Within DFT (r2SCAN), Ca2 Mn6 Sc1 Si6 in I4/mmm is found to have an electrons per atom (filled shells, Sc 3d) of 1.8, a band centre from the Fermi level (filled shells, Sc 3d) of -2.24 eV, an electrons per atom (filled shells, Mn 3d) of 5.7, a band centre from the Fermi level (filled shells, Mn 3d) of -3.03 eV, an electrons per atom (filled shells, Si 3p) of 3.5 and a band centre from the Fermi level (filled shells, Si 3p) of -3.29 eV. Bi2 Na1 Rb2 Zn1 in Ibam was studied in r2SCAN+rVV10, where its nearest neighbours (Zn–Bi) equals 2.83 Å, its nearest neighbours (Na–Bi) equals 3.18 Å and its nearest neighbours (Rb–Bi) equals 3.65 Å. Ag2 Ir1 La8 in C2/m was studied in DFT (r2SCAN), where its nearest neighbours (La–Ir) equals 2.75 Å, its nearest neighbours (La–Ag) equals 3.15 Å and its nearest neighbours (La–La) equals 3.44 Å. TmTl (110) [Pm$\bar{3}$m] with a Ta$_5$B$_6$ (010) [Cmmm] overlayer was studied in r2SCAN+rVV10, where its shortest distance across equals 2.49 Å. C18H16O4S2 in P-1 was studied in r2SCAN+rVV10, where its mean electron effective mass equals 13.00 electron masses. Within hybrid DFT (HSE06), Ga2AlNAs2 in P3m1 is found to have a density of states within about 0.4 eV of the Fermi level of 0.054 states/eV per atom. As2 Ba2 O8 Pd1 in C2/m (calculated at 600 K) was studied in DFT (r2SCAN), where its median free path (heat carriers) equals 9.5 nm, its median speed (heat carriers) equals 2.2 km/s and its median lifetime (heat carriers) equals 4.1 ps. Ba1 Cu1 Na2 O8 V2 in C2/c was studied in r2SCAN+U, where its magnetisation equals 0.062 T. Within DFT (r2SCAN), Al1 H6 Li2 Na1 in R3 is found to have an energy above hull of 21 meV/atom, a cohesive energy of 2.48 eV/atom and a density of 1.23 g/cm³. Within r2SCAN+rVV10, Cl6 Cs1 Os1 in R$\bar{3}$m is found to have a sizes of spin moments (with spin-orbit coupling, Os) of 1.54 μB. Ca2 Ir1 Rh3 in P6$_3$/mmc was studied in DFT (r2SCAN), where its mean Bader charge (Ca) equals 1.34 e, its mean Bader charge (Rh) equals -0.62 e and its mean Bader charge (Ir) equals -0.81 e. Within r2SCAN+rVV10, C$_{17}$H$_{14}$O in P$\bar{1}$ is found to have a field gradient Vzz (O) of -17.6 ×10²¹ V/m², a field gradient's asymmetry (O) of 0.32, a quadrupole coupling size (O) of 10.9 MHz and a highest NQR line (O) of 3.21 MHz.